compound	symmetry	functional	result
CaIn2	P63/mmc	DFT-PBEsol	unit cell volume (Z = 2) 157.2 Å³
As4 Mg1 Pb2 Zn1	I-4, #82	DFT-r2SCAN	unit cell volume 446.7 Å³; number of formula units Z 2
orthorhombic calcium zirconium oxide	Pnma, #62	HSEsol	unit cell volume (20 atoms) 251.2 Å³
Ge1 Nb1 Si1 V1	Pmm2, #25	r2SCAN-L	unit cell volume 61.13 Å³; number of atoms in the cell 4
Ba1 Bi2 O4	R-3m, #166	HSE06+D3	unit cell volume (hexagonal axes) 431.9 Å³; number of formula units Z 3
C1 Mn1 Ni2 W3	Fd-3m, #227	DFT-PBE	unit cell volume 1378 Å³; number of atoms in the cell 112
Tl6MgI10	P-31c	r2SCAN+rVV10	unit cell volume (Z = 2) 1240 Å³; volume per atom 36.48 Å³
Ir1 Pt1 Sc1 Sn1	I-4m2, #119	PET-MAD-S 1.6 (machine-learned potential)	unit cell volume (8 atoms) 135.5 Å³
Y2Au2Bi	P4/mbm	DFT-PBEsol	unit cell volume 237.6 Å³; number of atoms in the cell 10
In6C3TeS2	Cm	DFT-PBE	unit cell volume 549.5 Å³; number of formula units Z 2
Au2 P1 Sr1	I-4m2, #119	DFT-r2SCAN	unit cell volume 184.0 Å³; number of atoms in the cell 8
In3Ga4P7	R3m	DFT-PBEsol	unit cell volume (hexagonal axes) 937.6 Å³; number of formula units Z 3
Hf3 Nb3 Pt2	Pmm2, #25	r2SCAN+SOC	unit cell volume 145.9 Å³; number of atoms in the cell 8
Aurivillius-phase barium bismuth tantalate	I4/mmm, #139	HSEsol	unit cell volume 372.7 Å³; number of formula units Z 2
ZrVN2	P-6m2	DFT-PBE	unit cell volume 41.39 Å³; number of formula units Z 1
Al5 Sb3 Se3	Pmm2, #25	DFT-PBEsol	unit cell volume 309.3 Å³; number of atoms in the cell 11
F5 Li4 Rb1	Cmmm, #65	r2SCAN0	unit cell volume 215.8 Å³; number of formula units Z 2; volume per atom 10.79 Å³
Cd1 I6 Tl4	P4/mnc, #128	revPBE+D3	unit cell volume (22 atoms) 804.5 Å³; volume per atom 36.57 Å³
Ag1 Cu5 I6	Pm, #6	DFT-PBE	unit cell volume 351.9 Å³; number of atoms in the cell 12; volume per atom 29.33 Å³
Ge1 S1 Se1 Sn1	Pmc21, #26	DFT-PBEsol	unit cell volume 181.1 Å³; number of formula units Z 2; volume per atom 22.64 Å³
C2 Hf1 N3 Nb4	R3m, #160	DFT-PBEsol	unit cell volume (hexagonal axes) 327.4 Å³; number of atoms in the cell 30
Ir1 Ni1 Sn8	C222, #21	DFT-r2SCAN	unit cell volume 458.5 Å³; number of formula units Z 2
Ag1 Ti2	I4/mmm, #139	DFT-r2SCAN	unit cell volume 102.5 Å³; number of formula units Z 2
O14 V2 W3	R-3m, #166	r2SCAN+U+rVV10	unit cell volume (hexagonal axes, 57 atoms) 783.8 Å³; volume per atom 13.75 Å³